Simulation summary

Compound  Space group  Functional  Remark  Result
Na2SnBrI3  I4mm  DFT-PBEsol  -  cell volume V (14 atoms) 591.1 Å³; volume per atom 42.22 Å³
orthorhombic VBe2N3  Cmc21  DFT-r2SCAN  -  cell volume V (Z = 4) 207.6 Å³
monoclinic Sn4CuAu2  C2/m  PET-MAD-S 1.6 (machine-learned potential)  -  cell volume V (14 atoms) 318.0 Å³
NaCl-type ScAs  -  optB88-vdW  -  cell volume V 165.7 Å³; number of formula units Z 4
galena (PbS)  Fm-3m  PET-OMat-S (machine-learned potential)  -  cell volume V 216.3 Å³; number of formula units Z 4; volume per atom 27.04 Å³
tetragonal BaSO4  I41/amd  SG4  -  cell volume V (Z = 4) 384.2 Å³
orthorhombic GaHf4C2Te  Amm2  MACE-MPA-0 (machine-learned potential)  -  cell volume V 270.8 Å³; number of atoms in the cell 16
tetragonal Fe4CrTa5  P4/mmm  DFT-r2SCAN  -  cell volume V 143.9 Å³; number of formula units Z 1
tetragonal HgZnBe2S4  P-42m  PET-OMat-S (machine-learned potential)  -  cell volume V 148.5 Å³; number of formula units Z 1; volume per atom 18.56 Å³
trigonal SnC8Si3  P3m1  GFN1-xTB (tight binding)  -  cell volume V 113.1 Å³; number of formula units Z 1
monoclinic ZnHgSSe  P2/m  PET-OMat-S (machine-learned potential)  -  cell volume V 166.4 Å³; number of formula units Z 2
tetragonal Al2SSe2  I41md  MACE-MPA-0 (machine-learned potential)  -  cell volume V (Z = 4) 556.9 Å³
orthorhombic HfSrO3  Pnma  DFT-PBE  -  cell volume V (20 atoms) 279.0 Å³
monoclinic BiSeI  P21/m  SevenNet-0+D3(BJ) (machine-learned potential)  doubtful: it relaxed to a cell whose proportions differ from the given one's by over 8%  cell volume V 202.7 Å³; number of atoms in the cell 6; volume per atom 33.79 Å³
monoclinic LaSeO3H  P21/m  DFT-r2SCAN  -  cell volume V (12 atoms) 232.2 Å³; volume per atom 19.35 Å³
cubic TiZrBa2S6  Fm-3m  BLYP  -  cell volume V 1009 Å³; number of formula units Z 4; volume per atom 25.23 Å³
HgI2  Cmc21  HSE06+D3  -  cell volume V 523.1 Å³; number of formula units Z 4
hexagonal Mo2CGe  P-6m2  DFT-PBE  -  cell volume V (4 atoms) 52.19 Å³
trigonal Al3GaAs2Sb2  P3m1  MS1  -  cell volume V 211.4 Å³; number of formula units Z 1; volume per atom 26.42 Å³
orthorhombic FeCa3N3  Cmcm  DFT-PBEsol  -  cell volume V (Z = 4) 410.3 Å³
triclinic TeSO5  P-1  DFT-r2SCAN  -  cell volume V 772.2 Å³; number of formula units Z 8
tetragonal In2Pt8Po  P4/mmm  DFT-r2SCAN  -  cell volume V (11 atoms) 194.3 Å³; volume per atom 17.66 Å³
AlIn2GaN4  Cm  PET-MAD-S 1.6+D3(BJ) (machine-learned potential)  -  cell volume V 207.2 Å³; number of formula units Z 2
alpha-Ga4GeO8  C2/m  DFT-r2SCAN  -  cell volume V 282.1 Å³; number of formula units Z 2